DFT results

monoclinic C38H22 (#14), 2 GPa | rVV10 (remark: doubtful: the cell isn't fully relaxed) | hole effective mass (harmonic mean over directions) 2.182 m_e
rhombohedral AlInY3N5 (#160), in the Sc3InAlN5 lattice | revTPSS | hole effective mass (harmonic mean over directions) 0.628 m_e
BaSrScSbO6 (F-43m) | r²SCAN+D3(BJ) | hole effective mass (harmonic mean over directions) 1.184 m_e | max. Γ phonon freq. (computed cell) 795.4 cm⁻¹
orthorhombic ordered BaSe0.25Te0.75 (#47) | DFT (PBEsol) | hole effective mass (harmonic mean over directions) 0.400 m_e | Voigt–Reuss–Hill shear modulus 18.87 GPa | polycrystalline Young's modulus (Hill) 47.70 GPa | Poisson's ratio (Hill) 0.264 | v_L (polycrystal) 3.356 km s⁻¹
monoclinic CdAgTlS2 (#13) | r2SCAN meta-GGA | hole effective mass (harmonic mean over directions) 0.943 m_e
monoclinic SnCd2Se3S (#8), +2.4% uniaxial deformation along [001] | r2SCAN meta-GGA | hole effective mass (harmonic mean over directions) 0.430 m_e | strain energy E_s 1.859 meV atom⁻¹ | axial stress under uniaxial loading (tensile positive) 0.929 GPa
orthorhombic Al2MgSe4 (#39) | DFT-LDA | hole effective mass (harmonic mean over directions) 1.302 m_e
orthorhombic Ag2POF5 (#44), in the Ag2AsOF5 lattice | r2SCAN meta-GGA (remark: doubtful) | hole effective mass (harmonic mean over directions) 7.694 m_e
cubic strontium aluminum niobate (Sr2AlNbO6) (#225), (001) in-plane biaxial strain of +1.5% | LMBJ (remark: doubtful) | hole effective mass (harmonic mean over directions) 1.351 m_e
orthorhombic Sr2P2O5 (#71) | DFT (PBEsol) (remark: doubtful: the gap is so narrow that the bands may be inverted) | hole effective mass (harmonic mean over directions) 0.595 m_e
orthorhombic silver dicyanamide (AgC2N3) (#62), (001) in-plane biaxial strain of +1.5% | r2SCAN meta-GGA (remark: doubtful) | hole effective mass (harmonic mean over directions) 1.191 m_e
trigonal ordered Ga0.5Al0.5Te0.125Se0.875 (#156) | rev-vdW-DF2 | hole effective mass (harmonic mean over directions) 0.278 m_e
LiScRhSb (F-43m) | DFT (PBEsol) | hole effective mass (harmonic mean over directions) 0.375 m_e | Voigt–Reuss–Hill shear modulus 62.10 GPa | polycrystalline Young's modulus (Hill) 158.8 GPa | single-crystal elastic constant C11 170.6 GPa | single-crystal elastic constant C12 94.23 GPa
hexagonal ordered W0.25Mo0.75Se2 (#187), (0001) in-plane biaxial strain of -2% | rev-vdW-DF2 (remark: doubtful) | hole effective mass (harmonic mean over directions) 1.224 m_e
monoclinic ordered InSe0.5S0.5 (#10) | optB88-vdW | hole effective mass (harmonic mean over directions) 0.167 m_e
Sc2NbVO8 (Amm2) | r2SCAN meta-GGA (remark: doubtful) | hole effective mass (harmonic mean over directions) 2.263 m_e